Simulation summary

| crystal | space group | system | theory | remark | result |
|---|---|---|---|---|---|
| MnSiPO | No. 26 | - | r²SCAN | - | spacing between the uppermost valence band and the next one of like spin 0.51 eV |
| Bi2In2Se5 | P-3m1 | - | r2SCAN+SOC | The undoped crystal's own electrons and holes change the coefficient by 10 μV/K or more up to 10²⁰ per cm³ at 300 K, up to 10²¹ at 600 K and up to 10²¹ at 900 K, and the second set's often at heavier doping and lower temperature too. Those values, of which some even have their sign reversed, hang on the overlap, and on giving electrons and holes the same relaxation time. r2SCAN can close a real gap. HSE06 gives these bands no gap | thermopower S (undoped, T = 300 K) 6 μV/K |
| LaYCu2O2Te2 | P4mm | - | HSE06+SOC | - | number density of carriers of each sign without doping at 900 K 1.3e+15 per cm³ |
| HfO<sub>2</sub>(011) [Pbca] deposited on CuAlS<sub>2</sub>(101) [I-42d] | - | - | r2SCAN+rVV10 with HSE06 band edges | - | VBM of the film relative to the substrate -3.44 eV; CBM of the film relative to the substrate -0.56 eV |
| monoclinic Cs2Cu3ThF12 | C2 | - | r2SCAN+U | - | theoretical energy gap 2.90 eV |
| K(100) [Im-3m] on top of HfB<sub>12</sub>(100) [Fm-3m] | - | - | r2SCAN+rVV10 | - | ideal work of separation (W<sub>sep</sub>) 1.14 J m-2; minimum atom–atom distance between film and substrate 2.91 Å; work function difference (film minus the substrate) -2.53 eV |
| LaRu<sub>2</sub>Zn<sub>2</sub>B | No. 123 | - | r²SCAN | - | shear modulus of elasticity 72.7 GPa; Young's modulus 185 GPa; Poisson's coefficient ν 0.27; volumetric mass density 8.17 g/cc; K 133 GPa; universal elastic anisotropy (A<sub>U</sub>) 0.42 |
| Zr(0001) coating on BaO-terminated BaZrO<sub>3</sub>(001) | - | - | r2SCAN+rVV10 with HSE06 band edges | - | Schottky barrier to the conduction band 0.433 eV |
| MnFe(PO4)2 | Pmc21 | - | HSE | - | theoretical energy gap 2.88 eV |
| CsRbPaBr6 | P-31c | - | r2SCAN+rVV10 | - | depth of the opposite-spin VBM below the overall VBM 2.25 eV; energy of the other spin channel's band edge above the conduction band minimum 0.42 eV |
| NpVF<sub>6</sub> | No. 225 | - | r2SCAN+U | - | effective density of states at the valence band edge at 300 K 3.4e+21 per cm³; spacing between the uppermost valence band and the next one of like spin 0.00 eV |
| PrY4Au5Ga30 | P4/m | - | r²SCAN | 4f levels left out | theoretical energy gap 0.00 eV |
| Sr<sub>2</sub>Ag<sub>3</sub>Zn<sub>4</sub>In | No. 115 | - | r²SCAN | - | hyperbolic bandwidth 0.00 eV; avg. Im ε<sub>inter</sub> for λ from 800 to 2500 nm 40 |
| LiPbN | P63mc | - | GGA-PBEsol | without LO-TO splitting | highest Γ-point phonon frequency 488 cm⁻¹ |
| BaLa2In2O7 | P42/mnm | Y on Ba's site | HSE | - | charge-state transition level (1+/1−) referenced to the VBM 3.90 eV; charge-state transition level (1+/1−) under the CBM 0.18 eV |
| C<sub>15</sub>H<sub>15</sub>CuN<sub>2</sub>O<sub>6</sub>P | No. 2 | - | r2SCAN+rVV10 | - | E above hull 185 meV atom⁻¹; atomization energy per atom 5.06 eV atom⁻¹; volumetric mass density 1.80 g/cc |
| BaRu<sub>2</sub>O<sub>8</sub> | No. 12 | - | r²SCAN | the magnetic order is undecided | largest site-resolved magnetic moment 0.39 μB; μ_0M_s 0.13 T; magnitude of the spin polarization at the Fermi level 100 %; ferromagnetic stabilization energy relative to the lowest competing magnetic order 4 meV per magnetic atom |
| Nb7Se12 | C2/m | - | r2SCAN+rVV10 | - | compression modulus 58 GPa |
| Ta<sub>8</sub>NiSi<sub>3</sub> | No. 89 | - | HSE | - | lowest q = 0 optical phonon frequency ν<sub>opt</sub> (minus sign if imaginary) 104.6 cm⁻¹ |
| AgHgCd2InTeS4 | P1 | neutral Ag vacancy | r2SCAN+rVV10 | - | total magnetic moment change ΔM upon vacancy formation 0.00 μB |
| TlMgFeCl<sub>5</sub> | No. 15 | - | r2SCAN+U+rVV10 | - | spacing between the uppermost valence band and the next one of like spin 0.00 eV |
| K<sub>3</sub>Al<sub>2</sub>As<sub>3</sub> | No. 11 | electron self-trapping | r2SCAN+rVV10 | no self-trapped carrier was found | polaron binding energy 0.00 eV |
| As<sub>2</sub>OS<sub>2</sub> | No. 1 | - | r2SCAN+rVV10 | - | elastic stiffness C11 40.3 GPa; elastic stiffness C12 2.0 GPa; elastic stiffness C13 14.2 GPa; elastic stiffness C22 46.9 GPa; elastic stiffness C23 10.4 GPa; elastic stiffness C33 52.3 GPa |
| ScIn<sub>2</sub>AlO<sub>6</sub> | No. 146 | - | r²SCAN | - | enthalpy of formation -2.65 eV atom⁻¹ |